First-principles data

According to MACE-MPA-0 (machine-learned potential), LiZnH3 (R-3c) has a unit-cell volume (hexagonal axes, 30 atoms) of 290.2 Å³.

At the DFT-PBEsol level, W2Mo3 (C2/m) shows a unit-cell volume of 154.9 Å³, a number of formula units Z of 2 and a volume per atom of 15.49 Å³.

According to GFN1-xTB (tight binding), Si10GeC (Cm) has a unit-cell volume (24 atoms) of 484.9 Å³ and a volume per atom of 20.20 Å³.

At the DFT-r2SCAN level, CdZrBi (P4/nmm) shows a unit-cell volume of 151.4 Å³ and a number of atoms in the cell of 6.